{"formula": "Zn2Sr2O2TeSe", "sg": "P3m1", "xc": "r²SCAN", "remark": "signs depend on the cell's orientation", "ionic part of the EO coefficient r33 [pm/V]": -1.50, "ionic part of the EO coefficient r51 [pm/V]": -0.65, "ionic part of the EO coefficient r13 [pm/V]": -0.38, "ionic part of the EO coefficient r22 [pm/V]": 0.14}
{"formula": "RbCO2N5", "sg": "Cc", "xc": "r²SCAN", "remark": "signs depend on the cell's orientation", "ionic part of the EO coefficient r11 [pm/V]": -1.50, "ionic part of the EO coefficient r23 [pm/V]": 1.51, "ionic part of the EO coefficient r31 [pm/V]": 1.33, "ionic part of the EO coefficient r42 [pm/V]": 0.70, "ionic part of the EO coefficient r21 [pm/V]": 0.62, "ionic part of the EO coefficient r51 [pm/V]": -0.87}
{"formula": "GaAl2P3", "sg": "Cc", "xc": "r²SCAN", "remark": "signs depend on the cell's orientation", "ionic part of the EO coefficient r33 [pm/V]": -0.55, "ionic part of the EO coefficient r62 [pm/V]": -0.39, "ionic part of the EO coefficient r21 [pm/V]": -0.39, "ionic part of the EO coefficient r11 [pm/V]": 0.40, "ionic part of the EO coefficient r42 [pm/V]": 0.28, "ionic part of the EO coefficient r51 [pm/V]": 0.27}